Calculated properties

Crystal & Space group & Theory & Energy of formation [eV per atom] & observed \\
\hline
beta-As2Te3 & R-3m & optB86b-vdW & -0.01 & As2Te3 (C2/m): formation enthalpy = -9 kcal/mol (298 K) \\